DFT results

Q: What does PBEsol+DMFT give for tetragonal RuNiCaGe<sub>2</sub> (space group I-4m2)?
A: The coefficient of the T-linear term in the electronic heat capacity is 4.720 mJ/(mol K²).

Q: What does r2SCAN give for orthorhombic InRuMg<sub>2</sub> (space group Imm2)?
A: The E<sub>hull</sub> is 37 meV per atom, the cohesive energy is 3.15 eV per atom, the electronic density of states at the Fermi level N(E<sub>F</sub>) is 0.22 per eV per atom, the unenhanced Sommerfeld coefficient γ is 2.12 mJ/(mol K²) and the ρ is 6.27 g cm⁻³.